## Rh-Pd compound Rh2Pd3 [R-3m], -0.8% [1-100] uniaxial strain
PBEsol+DMFT results
maximum PM-phase persistent d-shell moment: 0.203 μB
largest equal-time local magnetic moment of any d shell: 1.352 μB
quasi-particle mass in units of the bare band mass: 1.232

## Er(10-11) (P63/mmc)/CdZnTe2(112) (P-4m2) [zincblende (110)] Schottky contact
r2SCAN+rVV10 with HSE06 band edges results
remark: this method failed a lab check: a barrier's change between two metals on one substrate; 4f levels left out
Schottky barrier height for electrons: 0.419 eV
Schottky barrier height for holes: 1.11 eV

## SiGe7 [R3]
DFT-PBEsol results
V/N: 20 Å3/atom

## Fe3SnV2(PO4)6 [P1]
r2SCAN+U results
V 3d orbital occupancy per atom: 3.2
E_F-referenced center of mass of the occupied V 3d partial DOS: -1.95 eV
P 3p orbital occupancy per atom: 1.0
E_F-referenced center of mass of the occupied P 3p partial DOS: -7.18 eV
O 2p orbital occupancy per atom: 5.1
E_F-referenced center of mass of the occupied O 2p partial DOS: -4.95 eV

## Sc(NO3)3 [P21/c]
DFT-HSE06 results
theoretical energy gap: 5.1 eV

## Ba-Sn-Bi compound Ba4Sn2Bi5 [P2/m], Sn-119 Mossbauer data
r2SCAN+rVV10 results
isomeric shift of Sn referred to CaSnO3 or SnO2: 2.22 mm/s
Sn Mössbauer ΔE_Q: 1.40 mm/s
V_zz at the Sn nucleus: -16.4 ×10²¹ V/m²
EFG asymmetry parameter η at the Sn site: 0.42

## C8H8Cl4N4Pt [Cmce]
r2SCAN+rVV10 results
V/N: 12 Å3/atom

## Ca2CoNiO2 (calcium cobalt nickel oxide) [I-42m]
DFT-PBEsol results
V/N: 14 Å3/atom

## Pb2IrO6 (lead iridium oxide) [Pnnm]
DFT-r2SCAN results
V/N: 14 Å3/atom

## Ca2Ag2SiO5 [C2], NSP calculation
DFT-r2SCAN results
V/N: 15 Å3/atom

## SrLi2Ni [Cmcm]
SOGGA results
enthalpy of formation: 0.1 eV/atom

## ZnSnSbP [Cc]
r2SCAN+rVV10 results
magnetic moment: 0.0 μB per atom

## amorphous In56Sn20Mg19Si5 oxide
r2SCAN with HSE06's shift results
remark: a learned potential made the glass
n at 633 nm: 2.014

## KAcCoO4 [P21/m]
r2SCAN+U results
hole effective mass at 2° from the c axis: 18 m_0
hole effective mass at 2° from the normal to the bc plane: 30 m_0

## Pb2LaTaO6 (lead lanthanum tantalum oxide) [R-3]
HLE17 results
remark: doubtful
hole effective mass (harmonic mean over directions): 1.113 m_0

## Ca2Ti6O11N2 [Cm]
DFT-r2SCAN results
elastic stiffness constant C46: 15.4 GPa

## Ga2TeSe2 [I41md]
r2SCAN with independent particles and HSE06's gap results
variation of the optical absorption onset with polarisation: 0.05 eV
independent-particle electronic dielectric constant: 6.63
maximum theoretical power conversion efficiency (PCE) of a solar absorber layer 500 nm thick: 6.5 %
absorption coefficient at 589 nm: 0.00 per μm

## MgWB4 (magnesium tungsten boride) [Immm]
DFT-r2SCAN results
reflectance at 450 nm: 39 %
reflectance at 550 nm: 44 %
reflectance at 633 nm: 52 %
reflectance at 650 nm: 54 %

## Nb-Mo-Au-Al compound NbMoAuAl5 [Pmm2]
PET-OMAD-S (machine-learned potential) results
remark: without LO-TO splitting
ω_max(Γ): 366 cm⁻¹

## Sc2S2O6ClF [Pm], same cell size and shape as Sc2Se2O6ClF
DFT-r2SCAN results
static dielectric constant ε_0: 9

## (110)-oriented Mg2Sn2As3P surface [C2], terminated by a half layer of As over Mg, from the bulk band edges
r2SCAN+rVV10 results
surface electron affinity: 3.5 eV

## La-Au-Ga-Al compound LaAuGa2Al [Imm2]
DFT-r2SCAN results
distance between the nearest gold and aluminum atoms: 2.54 Å
distance between the nearest gold and gallium atoms: 2.54 Å
distance between the nearest lanthanum and gallium atoms: 3.23 Å

## Zr6Re6AlSi5 [P-62m]
DFT-r2SCAN results
bulk modulus: 213 GPa

## NbMnSi (niobium manganese silicide) [P-62m]
DFT-r2SCAN results
mean Bader charge on niobium atoms: 0.98 e
mean Bader charge on manganese atoms: 0.17 e
mean Bader charge on silicon atoms: -1.15 e

## Cr(Se2O5)(HSeO3) [Pnma]
r2SCAN+U results
remark: without LO-TO splitting
ω_max(Γ): 3652 cm⁻¹

## Ba2PtGaN (barium platinum gallium nitride) [P21/m]
r2SCAN+rVV10 results
reflectance at 450 nm: 40 %
reflectance at 550 nm: 36 %
reflectance at 633 nm: 30 %
reflectance at 650 nm: 28 %

## Sc-Zn-Ga compound Sc4ZnGa3 [Pmm2]
DFT-r2SCAN results
average Bader volume of Sc: 12.9 Å³
average Bader volume of Zn: 24.8 Å³
average Bader volume of Ga: 26.3 Å³

## AcHS [P63/mmc]
DFT-r2SCAN results
enthalpy of formation: -1.8 eV/atom

## Pd-Au-Sn compound PdAu2Sn2 [C2/c], Sn-119 Mossbauer data
DFT-r2SCAN results
isomeric shift of Sn referred to CaSnO3 or SnO2: 2.39 mm/s
Sn Mössbauer ΔE_Q: -0.75 mm/s
V_zz at the Sn nucleus: 8.58 ×10²¹ V/m²
EFG asymmetry parameter η at the Sn site: 0.55

## Ag3Cu2 [R-3m], Zn substituting for Cu (next to 3 Ag and 9 Cu), 1 in 16
DFT-r2SCAN results
remark: doubtful
substitution energy: -0.4 eV

## Mg6SnO8 (magnesium tin oxide) [Fm-3m], (100) surface plane, terminated by O over Mg4O2, from the bulk band edges
DFT-HSE06 results
surface ionisation energy: 6.5 eV

## AlB2-type CrB2
DFT-r2SCAN results
frequency of the highest phonon mode: 949 cm⁻¹
⟨ω_ph⟩: 517 cm⁻¹
Debye temperature from the first moment of the phonon density of states: 993 K
widest phononic band gap: 45 cm⁻¹
E_ZPE: 96.2 meV/atom
specific heat at constant volume at 298 K: 0.628 J/(g K)
measured: Debye temperature = 690 K (calorimetric, corrected for antiferromagnetic magnon contribution, low-temperature heat capacity)